orthorhombic ZrAlSi (space group Cmcm, No. 63) by r2SCAN → N_4d(E_F) of Zr in states/(eV·Zr atom) 0.88, N_3p(E_F) of Al in states/(eV·Al atom) 0.15, N_3p(E_F) of Si in states/(eV·Si atom) 0.14
hexagonal RbPdH₃ (space group P6₃/mmc, No. 194) by r2SCAN → N_4d(E_F) of Pd in states/(eV·Pd atom) 0.14, N_1s(E_F) of H in states/(eV·H atom) 0.075
tetragonal Ag₄Au₄Sn (space group I4/mmm, No. 139) by r2SCAN → N_4d(E_F) of Ag in states/(eV·Ag atom) 0.047, N_5d(E_F) of Au in states/(eV·Au atom) 0.076, N_5s(E_F) of Sn in states/(eV·Sn atom) 0.099, N_5p(E_F) of Sn in states/(eV·Sn atom) 0.56
orthorhombic TlFeHfS₃ (space group Cmcm, No. 63) by r2SCAN → N_6s(E_F) of Tl in states/(eV·Tl atom) 0.004, N_6p(E_F) of Tl in states/(eV·Tl atom) 0.038, N_3d(E_F) of Fe in states/(eV·Fe atom) 0.92, N_5d(E_F) of Hf in states/(eV·Hf atom) 0.13, N_3p(E_F) of S in states/(eV·S atom) 0.039